1. MnAlGe in Pmmn, spins up-up-down-down: HSE06 (remark: doubtful: it includes the strain energy of another functional's geometry) E − E(FM start) 9.553 meV per Mn atom